[BEEF-vdW] monoclinic zirconium tungsten boride ZrW6B7 (C2/c), far pair: DOS within ~0.4 eV of EF = 0.364 states/eV per atom
[HSEsol] tetragonal ordered CaMnSn0.75Ge0.25 (I4mm), on the lattice of Sr4Mn4Sn3Ge: DOS within ~0.4 eV of EF = 0.292 states/eV per atom, degree of spin polarisation around EF = -33.75 %, maximum local spin moment = 4.553 μ_B
[r2SCAN] orthorhombic magnesium iridium phosphide MgIrP (Pnma), neutral H_i defect, 24-atom cell: DOS within ~0.4 eV of EF = 0.319 states/eV per atom
[PBEsol] Mn4Co8GaSi3 (R-3m): DOS within ~0.4 eV of EF = 0.405 states/eV per atom, degree of spin polarisation around EF = 71.93 %, maximum local spin moment = 2.840 μ_B
[r2SCAN+SOC] rhombohedral Y8PTe4Se3 (R-3m), neutral Va_Y defect (next to 3 Se and 3 Te), 32-atom cell: DOS within ~0.4 eV of EF = 0.391 states/eV per atom
[SCAN] BaPtAl6 (P4/mmm): DOS within ~0.4 eV of EF = 0.296 states/eV per atom
[LDA] Ba6CoNi2Ge3 (Cm): DOS within ~0.4 eV of EF = 0.959 states/eV per atom
[PBEsol] tetragonal nickel thallium selenide Ni2TlSe2 (I4/mmm), neutral Se_Ni defect, 25-atom cell: DOS within ~0.4 eV of EF = 0.779 states/eV per atom
[PBEsol] tetragonal ordered LaRh2Ga1.5Al0.5 (P-4m2), neutral Rh_Ga defect (5-fold site), 30-atom cell: DOS within ~0.4 eV of EF = 0.559 states/eV per atom
[optB88-vdW] cubic Ti-Ni compound Ti2Ni (Fd-3m): DOS within ~0.4 eV of EF = 1.500 states/eV per atom
[r2SCAN] tetragonal La-Sc-Sn compound La9ScSn2 (P4/mmm), neutral Va_La defect (site 3 of 4), 24-atom cell: DOS within ~0.4 eV of EF = 1.287 states/eV per atom
[r2SCAN-L] monoclinic Nb-Co-Pt-Al compound Nb4CoPt3Al4 (Pm): DOS within ~0.4 eV of EF = 0.619 states/eV per atom
[PBEsol] orthorhombic nickel boride NiB (Cmcm), C_B defect, 8.33% C: DOS within ~0.4 eV of EF = 0.355 states/eV per atom
[optB88-vdW] orthorhombic hafnium titanium nitride HfTiN (Cmmm): DOS within ~0.4 eV of EF = 0.502 states/eV per atom, ΔH_mix relative to Ti2N (P42/mnm) and Hf2N (P42/mnm) = 4.766 meV/atom
[PBEsol] trigonal barium lanthanum iron oxide Ba2LaFe3O9 (P-3m1), neutral Va_O defect (site 2 of 2), 45-atom cell: DOS within ~0.4 eV of EF = 0.353 states/eV per atom, degree of spin polarisation around EF = -47.79 %, total spin magnetic moment of the cell = 30.42 μ_B, maximum local spin moment = 2.846 μ_B
[r2SCAN+rVV10+SOC] monoclinic Al4Ga2N5As (Cm), neutral Al_Ga defect (next to 4 N), 24-atom cell: DOS within ~0.4 eV of EF = 0.030 states/eV per atom